r2SCAN+U gives monoclinic Mn7V5O16 (space group P2_1/c) an electron effective mass along the a axis of 1.1 mₑ, an effective electron mass in the b direction of 2.6 mₑ and an effective mass of electrons along the ab-plane normal of 11 mₑ. r2SCAN+rVV10 predicts that C14H14Cl4O (space group P-1) has an electron effective mass at 13° from the a axis of 2.9 mₑ, an electron effective mass m* along a direction tilted 15° from the reciprocal axis b* of 7.6 mₑ and an electron effective mass along a direction 7° from the reciprocal axis c* of 26 mₑ. r2SCAN+U predicts that trigonal FrCe(SO4)2 (space group P-3) has an electron effective mass in the ab plane of 29 mₑ. r2SCAN+rVV10 predicts that rhombohedral KLiHg2Br6 (space group R-3) has an electron effective mass in the ab plane of 0.45 mₑ and a m_e* along c of 0.84 mₑ. DFT-r2SCAN gives orthorhombic Li4SiSe4 (space group Cmcm) a m_e* along c of 0.38 mₑ, an electron effective mass along the a axis of 0.50 mₑ and an effective electron mass in the b direction of 3.5 mₑ. DFT-r2SCAN gives CsTlTiO3 (space group Cmcm) a m_e* along c of 1.2 mₑ, an electron effective mass along the a axis of 1.6 mₑ and an effective electron mass in the b direction of 2.9 mₑ. DFT-r2SCAN predicts that orthorhombic GaSnO(BO3) (space group Pnma) has an effective electron mass in the b direction of 0.47 mₑ, a m_e* along c of 0.88 mₑ and an electron effective mass along the a axis of 3.4 mₑ. r2SCAN+rVV10 predicts that monoclinic InAlS2 (space group C2/m) has an effective electron mass in the b direction of 0.43 mₑ, an electron m* at 12° relative to [101] of 0.58 mₑ and an electron m* at 16° relative to [10−1] of 0.96 mₑ. DFT-r2SCAN gives orthorhombic Li2AgRuF8 (space group Cmmm) a m_e* along c of 0.50 mₑ and an effective electron mass in the b direction of 13 mₑ. DFT-r2SCAN predicts that monoclinic MgCd2WO6 (space group P2_1/c) has a conduction-band effective mass at 2° from the c axis of 0.75 mₑ, a CB effective mass m_e* at 2° from the a* direction of 1.0 mₑ and an effective electron mass in the b direction of 1.4 mₑ. r2SCAN+rVV10 gives monoclinic Cs3TlIn2Br6 (space group C2/m) an electron effective mass along the a axis of 0.43 mₑ, an effective electron mass in the b direction of 0.43 mₑ and an effective mass of electrons along the ab-plane normal of 0.72 mₑ. DFT-r2SCAN predicts that monoclinic Zn2NpO2(PO4)2 (space group C2/m) has an effective electron mass in the b direction of 1.5 mₑ. r2SCAN+rVV10 predicts that monoclinic RbKTl2I4 (space group P2/m) has an electron effective mass along the a axis of 0.34 mₑ, an effective electron mass in the b direction of 0.34 mₑ and an effective mass of electrons along the ab-plane normal of 1.2 mₑ. r2SCAN+U predicts that rhombohedral BiMg2FeO6 (space group R3) has an electron effective mass in the ab plane of 0.53 mₑ and a m_e* along c of 0.56 mₑ. r2SCAN+U predicts that trigonal KMnScF6 (space group P-31c) has an electron effective mass in the ab plane of 0.73 mₑ and a m_e* along c of 0.92 mₑ. r2SCAN+rVV10 gives tetragonal ZnSnSb2 (space group I-42d) an electron effective mass in the ab plane of 0.027 mₑ and a m_e* along c of 0.029 mₑ. Experiment gives ZnSnSb2 (phase not stated) an electron mass of 0.025 m_e (300 K) and an electron mass of 0.025 m_e (300 K, same value at 77 K). DFT-r2SCAN gives monoclinic TlLaW2O8 (space group C2/m) an effective mass of electrons along the ab-plane normal of 3.5 mₑ, an electron effective mass along the a axis of 7.9 mₑ and an effective electron mass in the b direction of 9.6 mₑ. r2SCAN+rVV10 gives CsLiHfSe3 (space group Cmcm) an electron effective mass along the a axis of 0.36 mₑ and a m_e* along c of 0.36 mₑ. DFT-r2SCAN gives Y2NpO6 (space group Immm) an effective electron mass in the b direction of 3.5 mₑ, an electron effective mass along the a axis of 5.0 mₑ and a m_e* along c of 10 mₑ. DFT-r2SCAN gives rhombohedral NdAlO3 (space group R-3c) an electron effective mass in the ab plane of 0.85 mₑ and a m_e* along c of 0.90 mₑ. r2SCAN+rVV10 predicts that C6H12CaO12Zn (space group C2/c) has an electron effective mass along the a axis of 1.1 mₑ, an effective electron mass in the b direction of 1.5 mₑ and an effective mass of electrons along the ab-plane normal of 3.2 mₑ. r2SCAN+rVV10 predicts that rhombohedral CsTlZn2Cl8 (space group R-3) has an electron effective mass in the ab plane of 1.1 mₑ and a m_e* along c of 2.6 mₑ. DFT-r2SCAN predicts that kyanite-type Al2GeO5 (space group P-1) has an electron effective mass m* along a direction tilted 18° from the reciprocal axis b* of 0.43 mₑ, a conduction-band effective mass at 18° from the c axis of 0.44 mₑ and an electron effective mass at 8° from the a axis of 0.44 mₑ. r2SCAN+U gives tetragonal PbCo2V2O8 (space group I4_1cd) an electron effective mass in the ab plane of 6.5 mₑ and a m_e* along c of 9.9 mₑ. DFT-r2SCAN predicts that melilite-type Ca2MgGe2O7 has an electron effective mass in the ab plane of 0.45 mₑ and a m_e* along c of 0.46 mₑ. r2SCAN+rVV10 gives monoclinic Na3HoEr2Te6 (space group C2/m) an effective electron mass in the b direction of 0.39 mₑ, an electron effective mass along the a axis of 0.39 mₑ and an effective mass of electrons along the ab-plane normal of 0.64 mₑ. DFT-r2SCAN gives trigonal Li2ThAs2 (space group P-3m1) an electron effective mass in the ab plane of 0.62 mₑ and a m_e* along c of 1.0 mₑ. DFT-r2SCAN predicts that rhombohedral Li2AgRhCl6 (space group R3) has an electron effective mass in the ab plane of 2.9 mₑ and a m_e* along c of 1.6 mₑ. DFT-r2SCAN predicts that rhombohedral La3ScO6 (space group R-3) has an electron effective mass in the ab plane of 0.92 mₑ and a m_e* along c of 0.81 mₑ. r2SCAN+rVV10 gives monoclinic C7H16N2O4 (space group P2_1) an effective electron mass in the b direction of 2.3 mₑ, a m_e* along c of 5.4 mₑ and an effective mass of electrons normal to the (100) plane of 34 mₑ. DFT-r2SCAN predicts that orthorhombic Mg2MnNpO8 (space group Cmmm) has an electron effective mass along the a axis of 3.2 mₑ, an effective electron mass in the b direction of 4.3 mₑ and a m_e* along c of 8.2 mₑ. DFT-r2SCAN gives Tl2Cu2HfS4 (space group C2/m) an effective electron mass in the b direction of 0.33 mₑ, a conduction-band effective mass at 10° from the c axis of 0.57 mₑ and a CB effective mass m_e* at 10° from the a* direction of 0.72 mₑ.